## hexagonal cadmium telluride (P6_3mc)
MACE-MPA-0 (machine-learned potential) results
unit cell volume (4 atoms): 147.4 Å³

## NaCaP (P-62m)
LAK results
volume of the conventional unit cell (9 atoms): 201.9 Å³
volume per atom: 22.43 Å³

## TaTcIrAl (F-43m)
LAK results
conventional cell volume (Z = 4): 244.4 Å³

## Cs5AuBr4 (I4/mmm)
PBEsol results
conventional cell volume: 925.6 Å³
number of atoms in the cell: 20

## Na2ZnGe2Se6 (I4/mcm)
r2SCAN+D3 results
unit cell volume: 1118 Å³
number of formula units Z: 4
volume per atom: 25.41 Å³

## La2NiAl4Si2 (I4/mmm)
MACE-MPA-0 (machine-learned potential) results
volume of the conventional unit cell: 358.3 Å³
number of atoms in the cell: 18

## YInGa2O6 (R3)
PBE results
volume of the conventional unit cell (hexagonal axes, 30 atoms): 360.5 Å³
volume per atom: 12.02 Å³

## rock-salt HfC (Fm-3m)
PET-OMAD-S (machine-learned potential) results
unit cell volume: 97.99 Å³
number of atoms in the cell: 8

## La5Si3O13 (P6_3/m)
r²SCAN results
cell volume V: 598.5 Å³
number of formula units Z: 2

## Rb3BiAs6Se12 (P-3)
PET-OMat-S (machine-learned potential) results
cell volume (22 atoms): 728.1 Å³

## CuCd2BSe4 (I-42m)
r2SCAN+rVV10 results
unit-cell volume (16 atoms): 354.2 Å³

## Zr2AuAl (I4/mmm)
MACE-MPA-0 (machine-learned potential) results
unit cell volume: 152.8 Å³
number of formula units Z: 2

## Rb2Li2SeS (P4mm)
r2SCAN+rVV10 results
unit cell volume: 147.1 Å³
number of formula units Z: 1

## RbAgO2 (C2/c)
r2SCAN+D3(BJ) results
unit cell volume: 342.4 Å³
number of formula units Z: 4
volume per atom: 21.40 Å³

## TaNb (Fd-3m)
r²SCAN results
volume of the unit cell: 289.1 Å³
number of formula units Z: 8

## GaAlAsBi (I2_12_12_1)
MS2 results
cell volume V (Z = 4): 428.1 Å³

## L12 Pd3Pt (Pm-3m)
SevenNet-0 (machine-learned potential) results
cell volume V: 61.97 Å³
number of formula units Z: 1

## Na2TiCl4 (Pbam)
PBE results
volume of the unit cell: 322.6 Å³
number of formula units Z: 2

## NiTaNb2W4 (C2/m)
PBEsol results
unit cell volume (16 atoms): 252.1 Å³
volume per atom: 15.76 Å³

## Ru3Ni2Al5 (P4/mmm)
rSCAN results
unit cell volume (10 atoms): 127.2 Å³

## InAl4AsP4 (Imm2)
HSE06 results
unit cell volume: 436.5 Å³
number of atoms in the cell: 20

## ordered V2Si0.25Ge0.75 (P422)
r²SCAN results
unit cell volume (12 atoms): 164.7 Å³
volume per atom: 13.72 Å³

## sodium lanthanum sulfide (P6_3mc)
r2SCAN+rVV10 results
cell volume V (Z = 2): 204.8 Å³

## brucite (MgH2O2)
SevenNet-0+D3(BJ) (machine-learned potential) results
cell volume V: 40.74 Å³
number of atoms in the cell: 5
volume per atom: 8.148 Å³

## SiGe3S8 (I-42m)
MACE-MPA-0+D3(BJ) (machine-learned potential) results
unit cell volume: 520.3 Å³
number of formula units Z: 2

## TaW (P2_1/m)
r²SCAN results
unit cell volume (Z = 2): 67.22 Å³

## Mn2PBr (R3m)
PBE results
remark: not the ground state
conventional cell volume (hexagonal axes, Z = 3): 306.9 Å³
volume per atom: 25.58 Å³

## Ti2Au2C (R-3m)
PET-MAD-S 1.6 (machine-learned potential) results
unit cell volume (hexagonal axes): 221.1 Å³
number of formula units Z: 3

## GdFe4C4 (P4_2/n)
PBE+U results
volume of the unit cell (Z = 2): 176.4 Å³

## ordered Sn0.25Si0.25Ge0.5O2 (P-1)
rigid-ion Morse (force field) results
unit cell volume: 116.7 Å³
number of atoms in the cell: 12

## BaRuRhP2 (I-4m2)
PBEsol results
unit-cell volume (10 atoms): 193.0 Å³

## NiPdF4 (P-42_1m)
r2SCAN+U results
unit-cell volume (12 atoms): 150.6 Å³